Computed values

r2SCAN predicts that crystalline W3TaC4/HfO2 (remark: a learned potential made the glass; this method failed its lab check) has an effective work function of 4.000 eV. r2SCAN gives Sn3Al on amorphous ZrO2 (remark: a learned potential made the glass; this method failed a lab check: effective work function on HfO₂) an effective work function of 3.777 eV. r2SCAN predicts that Hf3Ca/SiO2 (remark: a learned potential made the glass) has an effective work function of 3.02 eV, a work function of the parted electrode of 2.66 eV and a unrelaxed work of separation of 2.81 J/m².